DFT results

- C<sub>7</sub>H<sub>18</sub>N<sub>2</sub>O<sub>6</sub> (space group P2<sub>1</sub>): r²SCAN r²SCAN energy gap without spin-orbit interaction 4.08 eV
- C15H16N2 (space group P-1): r²SCAN r²SCAN energy gap without spin-orbit interaction 3.01 eV
- BiAg<sub>2</sub>Na<sub>4</sub>As (space group Amm2): r²SCAN r²SCAN energy gap without spin-orbit interaction 0.88 eV
- beta-hafnium oxide phosphate: r²SCAN r²SCAN energy gap without spin-orbit interaction 5.55 eV
- SnCaSr (space group F-43m): r²SCAN r²SCAN energy gap without spin-orbit interaction 0.84 eV
- C<sub>13</sub>H<sub>18</sub>N<sub>2</sub>O<sub>4</sub> (space group Cc): r²SCAN r²SCAN energy gap without spin-orbit interaction 3.29 eV
- Ba<sub>3</sub>Sb<sub>2</sub>O (space group Pbam): r²SCAN r²SCAN energy gap without spin-orbit interaction 0.69 eV
- SnGa<sub>2</sub>BaSe<sub>6</sub> (space group C2/c): r²SCAN r²SCAN energy gap without spin-orbit interaction 1.05 eV [lab value: SnGa2BaSe6 (trigonal, R3): band gap 1.95 eV]
- (NH4)2Se2 (space group Amm2): r²SCAN r²SCAN energy gap without spin-orbit interaction 0.78 eV
- RhSbO<sub>4</sub> (space group I4<sub>1</sub>md): r²SCAN r²SCAN energy gap without spin-orbit interaction 0.74 eV
- ZrPt<sub>2</sub>O<sub>6</sub> (space group P-31m): r²SCAN r²SCAN energy gap without spin-orbit interaction 1.91 eV
- BaAg2SiTe2Se2 (space group C2): r²SCAN r²SCAN energy gap without spin-orbit interaction 0.52 eV